Calculated properties

| formula | space group | functional | result |
|---|---|---|---|
| Li₂InAlSSe₃ | #1 | hybrid DFT (HSE06) | cell volume V 190.1 Å³; number of formula units Z 1 |
| RbSrTlCl6 | P312 | DFT (r2SCAN) | cell volume V 316.6 Å³; number of formula units Z 1 |
| Ta6Fe7 | R-3m | SevenNet-l3i5 (machine-learned potential) | cell volume V (hexagonal axes, Z = 3) 547.8 Å³ |
| Zr₂ZnSb₃ | #115 | r2SCAN+rVV10 | cell volume V (Z = 1) 133.9 Å³ |
| GaAlAs₂ | #166 | DFT-LDA | cell volume V (hexagonal axes) 217.8 Å³; number of formula units Z 3 |
| Re₂CoB₂ | #127 | DFT (PBEsol) | cell volume V (Z = 2) 97.84 Å³ |
| Ag₂ZnSiS₂Se₂ | #5 | DFT (r2SCAN) | cell volume V 356.9 Å³; number of atoms in the cell 16 |
| MgNiSiO₄ | #62 | r2SCAN+U | cell volume V (Z = 4) 285.6 Å³; volume per atom 10.20 Å³ |
| beta′-NbRu | - | MACE-MPA-0 (machine-learned potential) | cell volume V 32.03 Å³; number of atoms in the cell 2 |
| FeV2O4 | Fddd | r2SCAN+U | cell volume V 607.6 Å³; number of atoms in the cell 56 |
| Pb₅S₃Se₂ | #166 | hybrid DFT (HSE06) | cell volume V (hexagonal axes, 30 atoms) 830.0 Å³ |
| CrTaC₂ | #123 | MACE-MPA-0 (machine-learned potential) | cell volume V 40.04 Å³; number of formula units Z 1; volume per atom 10.01 Å³ |
| Sc₃InN₄ | #15 | DFT (PBE) | cell volume V (32 atoms) 381.3 Å³ |
| SrTa2Si2C | P4/mmm | SOGGA11 | cell volume V 111.4 Å³; number of formula units Z 1; volume per atom 18.56 Å³ |
| La₅Pt₂N₂ | #46 | r2SCAN+rVV10 | cell volume V 911.5 Å³; number of formula units Z 4; volume per atom 25.32 Å³ |
| W₃NbSe₈ | #187 | r2SCAN+D3(BJ) | cell volume V 250.5 Å³; number of formula units Z 1; volume per atom 20.88 Å³ |
| ZrTi₃Co₄Sb₄ | #215 | DFT (PBEsol) | cell volume V 202.7 Å³; number of formula units Z 1; volume per atom 16.89 Å³ |
| Ba₂BiFeS₅ | #62 | r2SCAN+rVV10 | cell volume V (Z = 4) 950.4 Å³ |
| Cu₃Co | #166 | HSE12s | cell volume V (hexagonal axes) 150.1 Å³; number of formula units Z 3 |
| La₄In₃ | #148 | SevenNet-l3i5 (machine-learned potential) | cell volume V (hexagonal axes) 1337 Å³; number of atoms in the cell 42 |
| BN | #187 | rev-vdW-DF2 | cell volume V 35.35 Å³; number of formula units Z 2 |
| B2 CoGa | #221 | MS2 | cell volume V 22.66 Å³; number of atoms in the cell 2 |
| ZrSi₂Ge₃ | #156 | DFT (PBEsol) | cell volume V (12 atoms) 280.2 Å³ |
| RbNaCuAs | #11 | DFT (PBEsol) | cell volume V 212.4 Å³; number of formula units Z 2 |